Simulation summary

PET-OMAD-S (machine-learned potential) run on BaCdO2 (P4/mmm) (remark: doubtful: the cell and its end members may not have kept one structure) finished: mixing energy relative to CdO and BaO in the Fm-3m structure = 201.4 meV per atom
DFT (r2SCAN) run on Ba3CdO4 (Pm-3m) (remark: doubtful: it includes the strain energy of another functional's geometry) finished: mixing energy relative to CdO and BaO in the Fm-3m structure = 132.9 meV per atom